First-principles data

DyTi2Co2 in Fmmm by PBEsol → conventional cell volume 325.4 Å³, number of atoms in the cell 20
monoclinic Ca2 Ga1 Ir1 O6 in No. 12 by PBEsol → conventional cell volume (Z = 2) 224.8 Å³
LiNbCoAl in F-43m by PET-OMat-S+D3(BJ) (machine-learned potential) → conventional cell volume (16 atoms) 204.0 Å³
La2Mg2Ni15 in R-3m by r2SCAN → conventional cell volume (hexagonal axes, 57 atoms) 755.8 Å³
tetragonal C1 Ge2 Pt3 Zr3 in No. 119 by PBEsol0 → conventional cell volume (18 atoms) 323.6 Å³
monoclinic Ge6 Se1 Te5 in No. 8 by r2SCAN → conventional cell volume 654.9 Å³, number of atoms in the cell 24
tetragonal Fe6 Si1 Zn1 in No. 123 by HISS → conventional cell volume 101.9 Å³, number of formula units Z 1
TiCo2Al5 in P2/m by EAM (force field) → conventional cell volume (8 atoms) 121.8 Å³
TaSbS5 in I4mm by PBEsol → conventional cell volume (Z = 2) 461.8 Å³, volume per atom 32.99 Å³
monoclinic C1 Ga1 Re2 in No. 12 by PBEsol → conventional cell volume 198.5 Å³, number of formula units Z 4, volume per atom 12.40 Å³
tetragonal lutetium pyrosilicate (Lu$_2$Si$_2$O$_7$) in No. 92 by r2SCAN → conventional cell volume (44 atoms) 513.5 Å³, volume per atom 11.67 Å³
orthorhombic Au2 Ca1 Sr1 Zn1 in No. 44 by PBEsol → conventional cell volume (Z = 2) 237.6 Å³
rhombohedral ordered GaTe$_{0.25}$Se$_{0.5}$S$_{0.25}$ in No. 160 by PET-MAD-S 1.6+D3(BJ) (machine-learned potential) → conventional cell volume (hexagonal axes) 597.9 Å³, number of atoms in the cell 24
monoclinic rubidium ozonide (RbO$_3$) in No. 4 by LDA → conventional cell volume (Z = 2) 123.4 Å³
tetragonal Co4 Hf5 W1 in No. 123 by PBEsol → conventional cell volume 157.0 Å³, number of formula units Z 1
tetragonal Co1 Ni6 Pd1 in No. 123 by SevenNet-l3i5 (machine-learned potential) → conventional cell volume (Z = 1) 91.42 Å³